Calculated properties

Within r2SCAN shifted to the HSE06 gap, Li4AlOsO6 (C2) is found to have a direct optical absorption onset E_onset at 1 μm⁻¹ of 2.90 eV, a theoretical absorption edge offset above Eg of 0.09 eV, a direct optical absorption onset E_onset at 10 μm⁻¹ of 3.09 eV, an α_dir(589 nm) of 0.00 per μm and a theoretical maximum power conversion efficiency of a 0.5 μm thick solar cell from direct absorption of 5.2 %. V_Si in orthorhombic antiperovskite Sr₃SiO was studied in r2SCAN+rVV10 with HSE06 band edges (remark: further charges may be stable), where its ε(+1/+2) − Ev equals 0.69 eV, its Ec − ε(+1/+2) equals 0.02 eV, its ε(0/+1) − Ev equals 0.70 eV and its Ec − ε(0/+1) equals 0.01 eV. In₃Ag₂PdLa₃ (112̄0) (P6̄2m, #189) (outermost layer In, subsurface 2 La) was studied in r2SCAN, where its E_vac − EF equals 2.79 eV. Within r2SCAN+rVV10, amorphous As₃₇Ge₃₁S₃₂ (remark: a learned potential made the glass) is found to have a density of 4.01 g/cc.